First-principles data

r2SCAN+rVV10 run on monolayer phosphorene on Ag(100) finished: unrelaxed work of separation W_sep = 0.945 J m-2, interfacial spacing = 2.57 Å, work function Φ of the contact = 4.30 eV, change in vacuum level upon adsorption of the 2D material = 0.186 eV
r2SCAN+rVV10 run on Sb2Te3 monolayer/Sb(01-12) finished: unrelaxed work of separation W_sep = 0.364 J m-2, interfacial spacing = 3.46 Å, work function Φ of the contact = 4.23 eV, change in vacuum level upon adsorption of the 2D material = 0.0663 eV
r2SCAN+rVV10 run on monolayer SnS on Pt(100) (remark: the sheet didn't stay whole) finished: unrelaxed work of separation W_sep = 2.442 J m-2, interfacial spacing = 2.139 Å, work function Φ of the contact = 5.814 eV, change in vacuum level upon adsorption of the 2D material = -1.671 eV
r2SCAN+rVV10 run on monolayer PtSe2 on Ni(100) finished: unrelaxed work of separation W_sep = 1.86 J m-2, interfacial spacing = 2.06 Å, work function Φ of the contact = 5.10 eV, change in vacuum level upon adsorption of the 2D material = -0.0614 eV
r2SCAN+rVV10 run on MoTe2 monolayer/Cr(100) (remark: the sheet didn't stay whole) finished: unrelaxed work of separation W_sep = 1.903 J m-2, interfacial spacing = 2.361 Å, work function Φ of the contact = 4.138 eV, change in vacuum level upon adsorption of the 2D material = 0.156 eV
r2SCAN+rVV10 run on ZrNCl monolayer/Ga(010) finished: unrelaxed work of separation W_sep = 0.200 J m-2, interfacial spacing = 3.705 Å, work function Φ of the contact = 4.827 eV
r2SCAN+rVV10 run on InSe monolayer/Au(110) finished: unrelaxed work of separation W_sep = 0.660 J m-2, interfacial spacing = 2.473 Å, work function Φ of the contact = 5.004 eV, change in vacuum level upon adsorption of the 2D material = -0.587 eV
r2SCAN+rVV10 run on Bi2Te3 monolayer/1T-TaSe2 finished: unrelaxed work of separation W_sep = 0.272 J m-2, interfacial spacing = 3.41 Å, work function Φ of the contact = 4.83 eV